First-principles data

Crystal & Symmetry & Method & Result \\
\hline
Ca2Nb2O7 & Cmc21 & HISS & cell volume V 566.4 Å³; number of formula units Z 4 \\
CrC2 & P6_222, #180 & PBEsol & cell volume V (Z = 3) 62.68 Å³ \\
IrPS & P213 & MS0 & cell volume V 179.4 Å³; number of formula units Z 4 \\
Au2AsBi & I-42d, #122 & PBEsol & cell volume V 388.1 Å³; number of atoms in the cell 16; volume per atom 24.25 Å³ \\
Au2In & P6_3/mmc, #194 & r2SCAN & cell volume V (Z = 2) 114.8 Å³ \\
Y2IrO5 & P-1, #2 & r2SCAN & cell volume V (32 atoms) 427.5 Å³ \\
ZrPdCu & I4mm, #107 & optPBE-vdW & cell volume V (6 atoms) 100.7 Å³; volume per atom 16.78 Å³ \\
CuSc5Se4 & I4/m & r2SCAN+rVV10 & cell volume V (20 atoms) 398.2 Å³ \\